MgHF (space group Cmmm) was studied in HSE06 hybrid DFT, where its magnetic moment per formula unit equals 0.00 μB.

Within LAK, CrTi4NbN6 (space group P-3m1) (remark: another spin order may be lower) is found to have a net magnetic moment per formula unit of 2.28 μB.

Within r2SCAN meta-GGA, Mg5Ge2Te2 (space group Cmce) is found to have a net moment of 0.00 μB/formula unit.

AgInO(AsO4) (space group P-1) was studied in r2SCAN meta-GGA, where its magnetic moment per formula unit equals 0.00 μB.

Ni31Si12 (space group P321) was studied in vdW-DF2, where its magnetic moment per formula unit equals 0.00 μB.

Within r2SCAN meta-GGA, Ni2BeSi (space group Pmn21) is found to have a total spin moment per formula unit of 0.00 μB.

Within DFT (PBEsol), EuAg5 (space group P6/mmm) is found to have a net moment of 7.12 μB/formula unit.

Within r2SCAN meta-GGA, Lu3C2Cl (space group P-3m1) is found to have a net magnetic moment of 0.00 μB/formula unit.

Within r2SCAN meta-GGA, cubic perovskite BaPuO3 is found to have a total magnetic moment of 0.00 μB per formula unit.

CuAu-ordered InGaP2 was studied in r2SCAN+rVV10, where its total magnetic moment equals 0.00 μB per formula unit.

Within r2SCAN+U, KCoPO4·H2O (space group Pc) is found to have a magnetic moment of 0.00 μB per formula unit.

Sc2ZrTlP2Se2 (space group R-3m) was studied in r2SCAN meta-GGA, where its net magnetic moment equals 0.00 μB per formula unit.